## CaTi4S8 in R-3m
r²SCAN results
formation energy: -1.7 eV/atom

## intermetallic Co2Pt6Ni in Fmmm
PET-OMat-S (machine-learned potential) results
formation energy: -0.1 eV/atom

## MgZnSSe in P4/mmm
revTPSS results
formation energy: -1.0 eV/atom

## Ag3 Br6 I2 Re1 in C2/m
r2SCAN+rVV10 results
formation energy: -0.3 eV/atom